When Ba1 F4 Zn1 (Cmc21, #36) is calculated with DFT-r2SCAN, the unit cell volume (24 atoms) is 355.4 Å³. When B2 ZrRu is calculated with MACE-MPA-0 (machine-learned potential), the volume of the conventional unit cell (Z = 1) is 35.21 Å³ and the volume per atom is 17.60 Å³. We ran MACE-MPA-0 (machine-learned potential) on Cl1 Li4 P1 (R-3m, #166) and found that its unit cell volume (hexagonal axes, Z = 3) is 346.6 Å³. We ran DFT-PBEsol on GaNbO4 (F-43m) and found that its volume of the conventional unit cell is 598.6 Å³, its number of atoms in the cell is 24 and its volume per atom is 24.94 Å³.